DFT results

1. Ti2Co7 (space group Fmmm): DFT (PBEsol) cell volume V 411.8 Å³, number of atoms in the cell 36, volume per atom 11.44 Å³
2. CuAgBiO₃ (space group Pc): DFT (r2SCAN) cell volume V 338.6 Å³, number of formula units Z 4
3. SrCuBi (space group P6₃/mmc): DFT (PBEsol) cell volume V (6 atoms) 160.3 Å³, volume per atom 26.71 Å³
4. SrLa₂CSn (space group P4/mmm): hybrid DFT (HSE06) cell volume V (Z = 1) 144.9 Å³